Within r2SCAN, LaB2O4Cl [P-1] (at 600 K) is found to have a 3rd-order/2nd-order force ratio in percent for thermal displacements with classical statistics of 19, a four-phonon scattering as a percentage of all scattering of heat-carrying phonons of 20 and a percentage contribution of tunneling to thermal conductivity of 17.

Mg2Al3TiS8 [R-3m] (at 600 K) was studied in r2SCAN, where its 3rd-order/2nd-order force ratio in percent for thermal displacements with classical statistics equals 25, its four-phonon scattering as a percentage of all scattering of heat-carrying phonons equals 8 and its percentage contribution of tunneling to thermal conductivity equals 16.

Ruddlesden-Popper MnSr2O4 (at 600 K) was studied in r2SCAN+U, where its 3rd-order/2nd-order force ratio in percent for thermal displacements with classical statistics equals 20, its four-phonon scattering as a percentage of all scattering of heat-carrying phonons equals 11 and its percentage contribution of tunneling to thermal conductivity equals 8.

Ba2Sr(BO3)2 [C2/m] (at 300 K) was studied in r2SCAN, where its 3rd-order/2nd-order force ratio in percent for thermal displacements with classical statistics equals 14, its four-phonon scattering as a percentage of all scattering of heat-carrying phonons equals 13 and its percentage contribution of tunneling to thermal conductivity equals 14.

MgZn2TeO6 [C2/c] (at 600 K) was studied in r2SCAN, where its 3rd-order/2nd-order force ratio in percent for thermal displacements with classical statistics equals 22, its four-phonon scattering as a percentage of all scattering of heat-carrying phonons equals 16 and its percentage contribution of tunneling to thermal conductivity equals 26.

Within r2SCAN+U, MgMn(SeO4)2 [I-4m2] (at 300 K) is found to have a 3rd-order/2nd-order force ratio in percent for thermal displacements with classical statistics of 16, a four-phonon scattering as a percentage of all scattering of heat-carrying phonons of 17 and a percentage contribution of tunneling to thermal conductivity of 29.

Zn2TeSe [Cm] (at 600 K) was studied in r2SCAN+rVV10, where its 3rd-order/2nd-order force ratio in percent for thermal displacements with classical statistics equals 30, its four-phonon scattering as a percentage of all scattering of heat-carrying phonons equals 25 and its percentage contribution of tunneling to thermal conductivity equals 3.

ditungsten carbide [P-31m] (at 600 K) was studied in r2SCAN, where its 3rd-order/2nd-order force ratio in percent for thermal displacements with classical statistics equals 19, its four-phonon scattering as a percentage of all scattering of heat-carrying phonons equals 14 and its percentage contribution of tunneling to thermal conductivity equals 2.

Within r2SCAN, Be4Te3Se [P-4m2] (at 300 K) is found to have a 3rd-order/2nd-order force ratio in percent for thermal displacements with classical statistics of 16, a four-phonon scattering as a percentage of all scattering of heat-carrying phonons of 6 and a percentage contribution of tunneling to thermal conductivity of 0.00.

Within r2SCAN+U, Ni3K2F8 [C2/m] (at 300 K) is found to have a 3rd-order/2nd-order force ratio in percent for thermal displacements with classical statistics of 24, a four-phonon scattering as a percentage of all scattering of heat-carrying phonons of 9 and a percentage contribution of tunneling to thermal conductivity of 9.

Within r2SCAN, Cu2CoSiS4 [I-42m] (at 600 K) is found to have a 3rd-order/2nd-order force ratio in percent for thermal displacements with classical statistics of 27, a four-phonon scattering as a percentage of all scattering of heat-carrying phonons of 23 and a percentage contribution of tunneling to thermal conductivity of 5.

TiAg2Li2S4 [I-42m] (at 300 K) was studied in r2SCAN, where its 3rd-order/2nd-order force ratio in percent for thermal displacements with classical statistics equals 21, its four-phonon scattering as a percentage of all scattering of heat-carrying phonons equals 26 and its percentage contribution of tunneling to thermal conductivity equals 8.